Computed values

| Formula | Space group | Method | Result |
|---|---|---|---|
| NiMoO(PO$_4$)$_2$ | Pnma, orthorhombic | r2SCAN+U | saturation magnetization 0.14 T |
| CaEuAu2Bi2 | P3m1 | r2SCAN+rVV10 | saturation magnetization 0.52 T; spin polarization P at the Fermi energy 39 % |
| Ni$_4$IrPt$_4$ | I4/mmm, tetragonal | r2SCAN meta-GGA | saturation magnetization 0.61 T; spin polarization P at the Fermi energy -57 % |
| ScMn2Pt9 | P4/mmm | r2SCAN meta-GGA | saturation magnetization 0.58 T; spin polarization P at the Fermi energy 19 % |